r²SCAN-L run on Ag3In2GaTe6 (C2) finished: unit-cell volume = 798.3 Å³, number of formula units Z = 2, volume per atom = 33.26 Å³
DFT (r2SCAN) run on Pb5SSe2Te2 (R3m) finished: unit-cell volume (hexagonal axes, 30 atoms) = 927.5 Å³, volume per atom = 30.92 Å³
r²SCAN+rVV10 run on Ba3UO6 (R-3) finished: unit-cell volume (hexagonal axes, Z = 6) = 1196 Å³
DFT (r2SCAN) run on Ba2PdZrO6 (Fm-3m) finished: unit-cell volume = 549.6 Å³, number of atoms in the cell = 40, volume per atom = 13.74 Å³
HSE12 run on SrAg2S2 (P-3m1) finished: unit-cell volume (Z = 1) = 112.1 Å³, volume per atom = 22.41 Å³
PET-OMat-S (machine-learned potential) run on Ba2FeSbO6 (Fm-3m) (remark: not the ground state) finished: unit-cell volume = 552.7 Å³, number of atoms in the cell = 40
PBE+U run on HoB2 (holmium diboride) (P6/mmm) finished: unit-cell volume = 35.80 Å³, number of formula units Z = 1, volume per atom = 11.93 Å³
PET-OMat-S (machine-learned potential) run on La3Hg3Sb4 (I-43d) finished: unit-cell volume = 1171 Å³, number of formula units Z = 4
HSEsol run on NaLiCa2AsP (Pm) finished: unit-cell volume (12 atoms) = 295.6 Å³
DFT (r2SCAN) run on SnGe3Si6 (R3m) finished: unit-cell volume (hexagonal axes) = 667.0 Å³, number of atoms in the cell = 30
DFT (r2SCAN) run on Ca5Mg (P4/mmm) finished: unit-cell volume (6 atoms) = 236.2 Å³
DFT (r2SCAN) run on Ti3ON3 (I-43m) finished: unit-cell volume (Z = 8) = 596.4 Å³
rev-vdW-DF2 run on cubic Sc2O3 (Ia-3) finished: unit-cell volume = 952.8 Å³, number of formula units Z = 16, volume per atom = 11.91 Å³
DFT (r2SCAN) run on Pb4PtIr3O14 (R-3m) finished: unit-cell volume (hexagonal axes, 66 atoms) = 817.7 Å³, volume per atom = 12.39 Å³
DFT (PBEsol) run on BaSnZr2O6 (P4/mmm) finished: unit-cell volume = 144.1 Å³, number of formula units Z = 1
DFT (r2SCAN) run on MgGa2 (P6_3/mmc) finished: unit-cell volume (6 atoms) = 110.2 Å³, volume per atom = 18.37 Å³
DFT (r2SCAN) run on BaPtSb2 (P2/m) finished: unit-cell volume = 118.8 Å³, number of atoms in the cell = 4, volume per atom = 29.69 Å³
DFT (r2SCAN) run on Ti4Mo6CuC8As3 (Aem2) finished: unit-cell volume (88 atoms) = 1071 Å³
DFT (PBEsol) run on Mg2PtSi (P6_3/mmc) finished: unit-cell volume (Z = 2) = 133.9 Å³, volume per atom = 16.74 Å³
DFT (r2SCAN) run on Zn2AsN3 (Cmc2_1) finished: unit-cell volume (Z = 4) = 275.5 Å³
r²SCAN+D4 run on CdI2-type vanadium(II) chloride finished: unit-cell volume (3 atoms) = 64.56 Å³
DFT (r2SCAN) run on MgHf2Pt2 (Immm) finished: unit-cell volume (Z = 2) = 186.4 Å³
DFT (r2SCAN) run on monoclinic calcium pyroniobate finished: unit-cell volume (Z = 4) = 559.7 Å³
DFT (r2SCAN) run on Nb6AlGa (Pm-3) finished: unit-cell volume = 137.9 Å³, number of formula units Z = 1
PET-OMat-S+D3(BJ) (machine-learned potential) run on Hg4As3P5 (P1) finished: unit-cell volume = 295.4 Å³, number of formula units Z = 1
DFT (r2SCAN) run on V5S8 (pentavanadium octasulfide) (C2/m) finished: unit-cell volume (Z = 2) = 462.3 Å³
r²SCAN+rVV10 run on Zr6PtPb2 (P-62m) finished: unit-cell volume (Z = 1) = 201.8 Å³, volume per atom = 22.42 Å³
hybrid DFT (HSE06) run on CuIn3Sb2Te2 (P-4m2) finished: unit-cell volume = 262.6 Å³, number of atoms in the cell = 8, volume per atom = 32.83 Å³
DFT (PBEsol) run on NaVO2 (C2/m) finished: unit-cell volume (8 atoms) = 80.08 Å³, volume per atom = 10.01 Å³
DFT (r2SCAN) run on Al2Ti7O15 (C2/m) finished: unit-cell volume = 500.6 Å³, number of formula units Z = 2
DFT (r2SCAN) run on NbMo7 (P4/mmm) finished: unit-cell volume = 127.3 Å³, number of formula units Z = 1
MACE-MPA-0+D3(BJ) (machine-learned potential) run on Hf2ZrTiN4Br4 (Fmm2) finished: unit-cell volume (48 atoms) = 971.0 Å³